rev-vdW-DF2 gives Al2STe2 in C2/m a conventional cell volume of 602.9 Å³ and a number of atoms in the cell of 20. r2SCAN meta-GGA gives Pd3Gd3Sb2As in P3m1 a unit cell volume (Z = 1) of 210.5 Å³. GFN1-xTB (tight binding) gives SiSn in R3m a volume of the unit cell (hexagonal axes) of 656.3 Å³ and a number of formula units Z of 12. DFT-LDA predicts that Ni5Mo in Cmmm has a unit cell volume (Z = 2) of 129.7 Å³. PET-MAD-S 1.6+D3(BJ) (machine-learned potential) gives ordered GeTe0.25S0.75Se in P1 a volume of the conventional unit cell of 326.0 Å³ and a number of atoms in the cell of 12. MACE-MPA-0 (machine-learned potential) predicts that Ni5Cr in P4/mmm has a unit-cell volume of 65.79 Å³ and a number of formula units Z of 1. MACE-MPA-0+D3(BJ) (machine-learned potential) gives YbCl2 in P-3m1 a conventional cell volume of 77.73 Å³ and a number of formula units Z of 1. r2SCAN meta-GGA predicts that Zn3BeSe3Te in Pmm2 has a unit-cell volume of 181.2 Å³ and a number of formula units Z of 1. r2SCAN meta-GGA gives Al7ZnSr2 in P-4m2 a cell volume V of 218.3 Å³ and a number of formula units Z of 1. GFN1-xTB (tight binding) predicts that AlB5As6 in Amm2 (remark: doubtful: it relaxed to a cell whose proportions differ from the given one's by over 8%) has a unit cell volume of 417.3 Å³ and a number of atoms in the cell of 24. GGA-PBE gives ordered Hf0.5Ti0.5Si in Cmmm a unit-cell volume of 129.3 Å³ and a number of atoms in the cell of 8. r2SCAN meta-GGA gives LaAu2ZnGa in F222 a unit cell volume of 420.2 Å³, a number of atoms in the cell of 20 and a volume per atom of 21.01 Å³. r2SCAN meta-GGA gives TaNbO4 in Pmn21 a conventional cell volume of 141.9 Å³ and a number of formula units Z of 2. r2SCAN meta-GGA gives PdEuP in P63/mmc a unit cell volume (Z = 2) of 123.8 Å³. r2SCAN+rVV10 predicts that TiRbBr5 in Imm2 has a conventional cell volume of 570.4 Å³, a number of atoms in the cell of 14 and a volume per atom of 40.74 Å³. SOGGA11 gives ordered Hf0.75Ti0.25RhAs in P-43m a unit cell volume of 219.8 Å³ and a number of atoms in the cell of 12. HISS gives MgZr2ScN in P4/mmm a unit-cell volume (Z = 1) of 90.46 Å³. r2SCAN meta-GGA gives Pd7MnSb2As2 in I4/mmm a volume of the unit cell (24 atoms) of 453.6 Å³. GGA-PBEsol predicts that Ag3Co in Pmmm has a conventional cell volume (4 atoms) of 60.76 Å³. r2SCAN meta-GGA predicts that Al3Ga4InN8 in R3m has a unit cell volume (hexagonal axes) of 552.4 Å³ and a number of formula units Z of 3. r2SCAN meta-GGA gives BeAg4F6 in Cc a volume of the conventional unit cell of 598.4 Å³ and a number of formula units Z of 4. rev-vdW-DF2 predicts that C5As4 in R3c has a cell volume V (hexagonal axes) of 1112 Å³ and a number of atoms in the cell of 54. GGA-PBEsol predicts that Sr3GeS in Pm-3m has a cell volume V of 169.7 Å³, a number of atoms in the cell of 5 and a volume per atom of 33.95 Å³. MACE-MPA-0 (machine-learned potential) predicts that CoNiGe4 in R-3m has a unit-cell volume (hexagonal axes, 18 atoms) of 279.5 Å³ and a volume per atom of 15.53 Å³.